According to r2SCAN+U+rVV10, triclinic SnFe2TlCl8 [P1] has an electron mass (at 8° from b) of 14 m_e and an electron mass (at 30° from [1−11]) of 36 m_e. At the r²SCAN level, hexagonal Hf3Sc [P63/mmc] shows a root-mean-square Fermi velocity of 3.69 10⁵ m/s, a plasma frequency along a of 3.08 eV, a plasma frequency along b of 3.08 eV and a plasma frequency along c of 3.31 eV. According to rVV10, rhombohedral ZrSe2 [R3m] (remark: without LO-TO splitting) has a top optical phonon of 233 cm-1. At the r²SCAN level, a tetragonal AlInP2(001) slab [P-4m2] (terminated by half a plane of In, with P beneath, from the bulk band edges) shows a surface ionization energy of 4.98 eV. At the r²SCAN level, orthorhombic AlNi2Hf2 [Cmmm] shows a field gradient Vzz (Hf) of -8.27 ×10²¹ V/m², a field gradient's asymmetry (Hf) of 0.56, a quadrupole coupling size (Hf) of 674 MHz, a highest NQR line (Hf) of 140 MHz, a field gradient Vzz (Ni) of 6.69 ×10²¹ V/m² and a field gradient's asymmetry (Ni) of 0.20. At the r²SCAN level, Ba6Ga2O [P21/c] shows an energy of formation of -0.83 eV/atom. At the r²SCAN level, orthorhombic Co3FeLa2 [Cmcm] shows a net moment of 0.00 μB/atom. According to r²SCAN, orthorhombic GaInZnZr [Pmmm] has an absorption of a small sphere in water (400 to 700 nm) of 10 μm²/μm³ and an absorption of a small sphere in water (700 to 1350 nm) of 6.3 μm²/μm³. At the r²SCAN level, ScTaFe4Al2 [P4/mmm] shows a net moment of 0.00 μB/atom. According to r2SCAN+rVV10, CaNpBr6 [C2/m] has a mean electron mass of 9.10 m_e. According to PBE0, the N-La pair (N_O–La_Zr) in baddeleyite (ZrO2) has a transition level above valence band (+3/+1) of 2.00 eV, a transition level above valence band (+1/0) of 2.43 eV and a transition level above valence band (0/-2) of 2.67 eV. At the HSE06 level, Sn substituting for As (site 2 of 6) in In4Ga3As6Sb [Cm] (1 in 18) (remark: doubtful: it includes the strain energy of another functional's geometry) shows a substitution energy of 1.81 eV. At the r2SCAN shifted to the HSE06 gap + SOC level, cubic AuRb [Pm-3m] shows a direct absorption at 589 nm of 12 per μm and an efficiency of an ideal solar cell 0.5 μm thick by direct absorption of 1.3 %. At the r2SCAN+rVV10 with HSE06 band edges level, a vacancy on the Sb sublattice in tetragonal BiAl2Sb [I-42d] shows a transition level above valence band (+1/-1) of 0.39 eV, a transition level below conduction band (+1/-1) of 0.88 eV, a transition level above valence band (-1/-2) of 1.08 eV, a transition level below conduction band (-1/-2) of 0.18 eV, a transition level above valence band (-2/-3) of 1.15 eV and a transition level below conduction band (-2/-3) of 0.11 eV. According to PET-OMat-S (machine-learned potential), HfMnRuRh [F-43m] has a longitudinal speed of sound in a polycrystal of 4.834 km/s, a transverse speed of sound in a polycrystal of 2.544 km/s and an elastic Debye temperature of 339.7 K. According to r²SCAN, amorphous Ni–Zr–Si (58 at.% Ni, 35 at.% Zr and 7 at.% Si) (remark: a learned potential made the glass; this method failed its lab check) has a total thermal conductivity (100 K) of 1.91 W/(m K), a total thermal conductivity (150 K) of 2.70 W/(m K), a total thermal conductivity (200 K) of 3.43 W/(m K), a total thermal conductivity (250 K) of 4.15 W/(m K), a total thermal conductivity (400 K) of 6.26 W/(m K) and a total thermal conductivity (500 K) of 7.66 W/(m K). At the r²SCAN level, ScMgPtAg [F-43m] shows an energy of formation of -0.72 eV/atom. At the strained cells' stresses (r2SCAN) level, cubic Sn5Ag3P6 [I-43m] (temperature: 900, bands: hse06, carriers: electrons, doping: 19) shows a longitudinal modulus, as AMSET was given it of 99 GPa. According to r2SCAN + SOC, LiScS2 [R-3m] has a undoped conductivity over relaxation time (900 K) of 0.00015 ×10¹⁸ per Ω m s. At the r2SCAN + SOC level, tetragonal Cd3GeO5 [P4/nmm] shows a valence spin splitting of 0.00 meV, a valence spin splitting coefficient α of 0.00 eV Å, a conduction spin splitting of 0.00 meV and a conduction spin splitting coefficient α of 0.00 eV Å. According to r²SCAN, monoclinic Y2C3N6 [C2/m] (T = 600 K) has a frequency below which heat is carried (50%) of 79 cm-1 and a frequency below which heat is carried (90%) of 196 cm-1. At the r²SCAN level, monoclinic Ru2La2Si2C [C2/m] shows a quadrupole coupling size (Ru) of 31.0 MHz, a highest NQR line (Ru) of 9.04 MHz, a field gradient Vzz (Si) of 3.63 ×10²¹ V/m², a field gradient's asymmetry (Si) of 0.58, a field gradient Vzz (C) of -3.14 ×10²¹ V/m² and a field gradient's asymmetry (C) of 0.21. At the r²SCAN level, Mn3Ni2 [P4/mmm] (remark: doubtful: it relaxed to a cell whose proportions differ from the given one's by over 8%) shows a density of states within about 0.2 eV of the Fermi level of 0.476 states/eV per atom, a spin polarisation near the Fermi level of 4.58 %, a largest spin moment on one atom of 3.875 μB and an orbital moment of the most magnetic element of 0.015 μB. At the r²SCAN level, Ti4GeSi7 [P-1] shows a bulk modulus of 132 GPa. At the r²SCAN level, Hf2Si [I4/mcm] shows a highest mode slope of 3.2 cm-1/GPa, a highest mode Gruneisen parameter of 1.35, a least Gruneisen parameter of modes from 50 cm-1 of 1.0 and a bulk modulus of 147 GPa. At the r2SCAN+U+rVV10 level, C10H12Cl6FeO8Ru2 [P21/c] shows a site moments (Fe) of 3.42 μB. At the r²SCAN level, a hexagonal Sn6Mn6Hf(10-11) slab [P6/mmm] (terminated by 2 Sn, with 3 Mn beneath) shows a moment within spheres of topmost atoms (Mn) of 3.96 μB. According to r²SCAN, rhombohedral K2NpB2O6 [R-3m] has an electron density of states mass of 16 m_e, an effective density of conduction states at 300 K of 1.6e+21 per cm³, a distance to the next conduction band of its spin of 0.11 eV, a hole mass of 24 m_e, a hole density of states mass of 23 m_e and an effective density of valence states at 300 K of 2.7e+21 per cm³. At the LDA level, cubic GaSc3O [Pm-3m] shows a density of states within about 0.2 eV of the Fermi level of 0.600 states/eV per atom. According to r2SCAN+rVV10, a monoclinic ZnMgSe2(010) slab [Cm] (ZnMgSe2-terminated, with ZnMgSe2 beneath) has a surface energy of 0.58 J/m2. According to r2SCAN+rVV10, triclinic In2ZnTe2Se2 [P1] has a highest phonon frequency of 225 cm-1, a highest longitudinal phonon frequency at gamma of 225 cm-1, a mean phonon frequency of 126 cm-1, a Debye temperature of the mean phonon frequency of 241 K, a widest phonon gap of 14 cm-1 and a zero point energy of 23.4 meV/atom. According to r²SCAN, an apatite-type La3Ba2Si3O12F(0001) slab (terminated by half a plane of Ba, with 3 O, La3Si3O6F, 3 O, 2 Ba and 3 O beneath) has a surface energy of 0.64 J/m2.